According to BEEF-vdW, a freestanding sheet of monoclinic HfSTe [No. 10] (4 monolayers) has an energy of cleavage of 0.22 J m-2.

At the rVV10 level, a freestanding sheet of rhombohedral Y₂CBr₂ [No. 166] (2 monolayers) shows an energy of cleavage of 0.31 J m-2.

At the HSE06+D3 level, a freestanding sheet of trigonal AgScP₂Se₆ [No. 163] (4 monolayers) shows an energy of cleavage of 0.22 J m-2.

At the PET-MAD-S 1.6+D3(BJ) (machine-learned potential) level, a freestanding sheet of hexagonal Ga₂TeSe [No. 186] (3 monolayers) shows an energy of cleavage of 0.31 J m-2.

At the rVV10 level, a freestanding sheet of monoclinic MoNbS₃Se [No. 6] (2 monolayers) shows an energy of cleavage of 0.52 J m-2.

According to PET-OMAD-S+D3(BJ) (machine-learned potential), a freestanding sheet of monoclinic Ga₃In₃SeTe₅ [No. 8] (2 monolayers) has an energy of cleavage of 0.53 J m-2.

According to PET-OMat-S+D3(BJ) (machine-learned potential), a freestanding sheet of monoclinic AlPS₄ [No. 12] (3 monolayers) has an energy of cleavage of 0.33 J m-2.

According to r2SCAN+D3(BJ), a freestanding sheet of monoclinic HfTeSe₄ [No. 10] (3 monolayers) has an energy of cleavage of 0.33 J m-2.

According to rVV10, a freestanding sheet of monoclinic Mo₂WS₅Te [No. 8] (1 monolayer) has an energy of cleavage of 0.45 J m-2.

At the rVV10 level, a sheet of TaMn2S6 [C2/m] (1 layer) shows an energy of cleavage of 0.44 J m-2.

At the rev-vdW-DF2 level, a sheet of BiSb3Te6 [Pm] (2 layers) (remark: doubtful) shows an energy of cleavage of 0.28 J m-2.

At the MACE-MPA-0+D3(BJ) (machine-learned potential) level, a freestanding sheet of trigonal CdI₂ [No. 164] (4 monolayers) shows an energy of cleavage of 0.23 J m-2.

At the r2SCAN+D3(BJ) level, a freestanding sheet of monoclinic Mo₃Ta₂S₅Se₅ [No. 8] (2 monolayers) shows an energy of cleavage of 0.50 J m-2.

According to r2SCAN+rVV10, a sheet of Ag2MoBr6 [R-3] (1 layer) has an energy of cleavage of 0.25 J m-2.

According to r2SCAN+D3(BJ), a freestanding sheet of monoclinic PtHf₂S₃Se₃ [No. 8] (1 monolayer) has an energy of cleavage of 0.38 J m-2.

According to DFT-LDA, a freestanding sheet of rhombohedral SrGe₂As₂ [No. 166] (2 monolayers) has an energy of cleavage of 0.93 J m-2.

At the rVV10 level, a freestanding sheet of monoclinic Sb₄STe₅ [No. 12] (1 monolayer) shows an energy of cleavage of 0.43 J m-2.

According to rev-vdW-DF2, a freestanding sheet of trigonal P [No. 164] (1 monolayer) has an energy of cleavage of 0.31 J m-2.

At the HSE06+D3 level, a freestanding sheet of orthorhombic HRhS₂ [No. 31] (1 monolayer) shows an energy of cleavage of 0.30 J m-2.

At the SevenNet-l3i5+D3(BJ) (machine-learned potential) level, a freestanding sheet of monoclinic Mo₅S₇SeTe₂ [No. 8] (1 monolayer) shows an energy of cleavage of 0.56 J m-2.

According to rVV10, a sheet of Sn5S6Se4 [C2/m] (2 layers) has an energy of cleavage of 0.38 J m-2.

At the r2SCAN+rVV10 level, a freestanding sheet of orthorhombic Sn₂SSe [No. 26] (2 monolayers) shows an energy of cleavage of 0.52 J m-2.

According to rVV10, a freestanding sheet of monoclinic HgCdTe₂ [No. 14] (2 monolayers) has an energy of cleavage of 0.45 J m-2.

According to HSE06+D3, a freestanding sheet of monoclinic InClBr₂ [No. 5] (2 monolayers) has an energy of cleavage of 0.13 J m-2.

At the rVV10 level, a sheet of IrNi3Se8 [P-3m1] (2 layers) shows an energy of cleavage of 0.73 J m-2.

At the PET-OMat-S+D3(BJ) (machine-learned potential) level, a freestanding sheet of monoclinic MoW₂S₄Te₂ [No. 8] (1 monolayer) shows an energy of cleavage of 0.55 J m-2.

According to SevenNet-0+D3(BJ) (machine-learned potential), a sheet of SnPtS3Se [Cm] (1 layer) has an energy of cleavage of 0.45 J m-2.

According to rev-vdW-DF2, a freestanding sheet of trigonal GeP [No. 164] (1 monolayer) has an energy of cleavage of 0.36 J m-2.

At the r2SCAN+D3(BJ) level, a freestanding sheet of monoclinic Hf₂S₃Te [No. 6] (1 monolayer) shows an energy of cleavage of 0.30 J m-2.

At the rev-vdW-DF2 level, a freestanding sheet of α-SnO (2 monolayers) shows an energy of cleavage of 0.42 J m-2.

According to PET-OMat-S+D3(BJ) (machine-learned potential), a freestanding sheet of rhombohedral TiHf₃S₈ [No. 166] (2 monolayers) has an energy of cleavage of 0.40 J m-2.

At the r2SCAN+rVV10 level, a freestanding sheet of CdI2-type CoBr₂ (4 monolayers) shows an energy of cleavage of 0.25 J m-2.